Simulation summary

- CaY$_{3}$Au$_{2}$ (Pmc2$_{1}$): r2SCAN cell volume per atom 26.9 Å^3/atom
- Cs$_{2}$Lu$_{7}$CCl$_{18}$ (R$\bar{3}$): r2SCAN+rVV10 ΔH$_{f}$ -2.46 eV/atom
- Mg$_{2}$LaNbN$_{4}$ (Pmn2$_{1}$), $\mathrm{Ba_{La}}$, 1 in 4: PBEsol substitution energy 3.04 eV
- Ta$_{3}$NbTe$_{8}$ (R$\bar{3}$m): vdW-DF-cx density of states within about 0.4 eV of the Fermi energy 0.602 states/eV per atom